Computed values

Na2PbRh2O6 in C2/m by r2SCAN shifted to the HSE06 gap → refractive index at long wavelengths 2.43, electronic permittivity 5.92, refractive index at 589 nm 2.71, birefringence at long wavelengths 0.618, birefringence at 589 nm 0.905, onset of direct absorption at 1 per μm 2.68 eV
Ce6S5Cl in C2/m by r2SCAN → magnetisation 0.095 T, spin polarisation at Fermi level 5 %